compound  space group  theory  result
tetragonal intermetallic Co₃Ru  I4/mmm, no. 139  r2SCAN meta-GGA  ω_p 5.08 eV; v_F,rms 3.93 ×10⁵ m/s; bulk resistivity × electron mean free path 8.04 ×10⁻¹⁶ Ω m²; ω_p,min 4.56 eV; largest principal plasma frequency 5.31 eV; product of resistivity and electron mean free path along the most favourable axis 7.33 ×10⁻¹⁶ Ω m²
Pr14C14Cl9  Pc  r2SCAN meta-GGA  average volume per atom 20.7 Å3/atom
monoclinic Sc₃BiSb₂ (scandium bismuth antimonide)  C2/c, no. 15  r²SCAN+rVV10  ρλ product along the least favorable axis 51.5 ×10⁻¹⁶ Ω m²
PrNiGa  Pnma  r2SCAN meta-GGA  stiffness coefficient c44 33.0 GPa; stiffness coefficient c55 29.1 GPa; stiffness coefficient c66 23.9 GPa